Computed values

monoclinic SbO2F (C2/c, #15) | HSE06 | theoretical lowest direct bandgap: 3.42 eV | theoretical band gap with SOC: 3.27 eV | theoretical E_g^dir (with SOC): 3.42 eV
orthorhombic SnCu2BaSe4 (I222, #23) | HSE06 | theoretical lowest direct bandgap: 1.33 eV | theoretical band gap with SOC: 1.33 eV | theoretical E_g^dir (with SOC): 1.33 eV [measured: SnCu2BaSe4 (Ama2): band gap = 1.8 eV; SnCu2BaSe4 (orthorhombic, Ama2): band gap = 1.72 eV]
orthorhombic MnRbFr2O4 (Imm2, #44) | HSE06 | theoretical lowest direct bandgap: 3.45 eV | theoretical band gap with SOC: 3.42 eV
orthorhombic ScNiLa2S5 (Cmc21, #36) | HSE06 | theoretical lowest direct bandgap: 0.38 eV